DFT results

Ag2GaBTe4 (I-4, No. 82); PET-OMAD-S+D3(BJ) (machine-learned potential); cell volume V (16 atoms): 413.4 Å³